Calculated properties

When the (100) surface of double perovskite Ba2NiMoO6 (space group Fm-3m) (ending in NiMoO4 over O, from the bulk band edges) is calculated with r²SCAN+U, the VBM depth below vacuum is 6.94 eV. When Nb$_2$Pd$_3$Se$_8$ (space group Pbam, orthorhombic) is calculated with r²SCAN shifted to the HSE06 gap, the index of refraction along a at a wavelength of 589 nm is 3.91, the refractive index at 589 nm for light polarized along b is 3.66 and the n (E ∥ c, λ = 589 nm) is 4.04.